DFT results

| formula | symmetry | method | reflectivity at 450 nm [%] | reflectivity at 550 nm [%] | reflectivity at 633 nm [%] | reflectivity at 650 nm [%] |
|---|---|---|---|---|---|---|
| Ag4MgCa2Ba | R-3m, #166 | r²SCAN | 75 | 78 | 69 | 68 |
| Sn3ZnSr2 | Pmm2, #25 | r²SCAN | 46 | 47 | 41 | 40 |
| NiY2Sb4 | P-4m2, #115 | r²SCAN+rVV10 | 38 | 45 | 58 | 59 |
| TaTiSi | Fddd, #70 | r²SCAN | 54 | 52 | 53 | 53 |
| Zr8C5N3 | R-3m, #166 | r²SCAN | 34 | 25 | 21 | 22 |
| InPt2Ca | P6_3/mmc, #194 | r²SCAN | 52 | 49 | 54 | 55 |
| In3ZnSr | I4mm, #107 | r²SCAN | 67 | 58 | 60 | 61 |
| Ag4RhLa5 | P4/mmm, #123 | r²SCAN | 46 | 53 | 46 | 46 |
| Hf3NiPd2Al3 | P-62m | r²SCAN | 54 | 56 | 56 | 56 |
| InBiS2 | P2_1/m, #11 | r²SCAN+rVV10 | 38 | 37 | 35 | 34 |
| Rh2SrSiP | I4mm, #107 | r²SCAN | 45 | 47 | 48 | 50 |
| Ca3PtGa3 | C2/m | r²SCAN | 44 | 54 | 61 | 61 |
| Ga2RhLaSi | Imm2, #44 | r²SCAN | 51 | 55 | 51 | 50 |
| PdZn2 | C2/c | r²SCAN | 51 | 62 | 63 | 64 |
| Pd6Sr2BP | R-3m, #166 | r²SCAN | 38 | 51 | 52 | 50 |
| AgCu3Y2Ge4 | P-4m2, #115 | r²SCAN | 53 | 53 | 55 | 55 |
| MnCuSb | F-43m | r²SCAN | 55 | 48 | 48 | 49 |
| Zn4CuPd5 | P4/mmm, #123 | r²SCAN | 51 | 56 | 64 | 65 |
| AlYLa | I4mm, #107 | r²SCAN | 51 | 57 | 63 | 61 |
| Sr2Pd3CuSb4 | P-4m2 | r²SCAN | 30 | 35 | 55 | 57 |
| Ti3Cu2Ga4 | C2/m | r²SCAN | 40 | 42 | 48 | 49 |
| Y5RuRh4 | P4/mmm | r²SCAN | 34 | 43 | 53 | 56 |
| AlPdNiLa | P-3m1, #164 | r²SCAN | 44 | 53 | 50 | 51 |
| Pd7Ca3B2 | R-3m, #166 | r²SCAN | 51 | 58 | 58 | 59 |
| Sr2Ir3AgSn4 | P-4m2 | r²SCAN | 43 | 55 | 58 | 60 |
| GaIrCa | Imma, #74 | r²SCAN | 46 | 50 | 53 | 55 |
| Zn2Ca3Si2 | C2/m, #12 | r²SCAN | 48 | 50 | 48 | 47 |
| Ir3Ni3Nb2 | Pmmm, #47 | r²SCAN | 62 | 64 | 64 | 64 |
| Ca3Au2Ge | Cmmm | r²SCAN | 47 | 60 | 64 | 67 |
| GaPd6Mg | Cmmm, #65 | r²SCAN | 55 | 60 | 63 | 62 |
| CsCl-type PdHf | - | r²SCAN | 27 | 60 | 67 | 68 |
| Ga7Ag | Fm-3m, #225 | r²SCAN | 91 | 91 | 90 | 90 |